First-principles data

We ran DFT-HSE06 on CdSnGeSbP [P1, no. 1] and found that its V/N is 26.2 A^3/atom.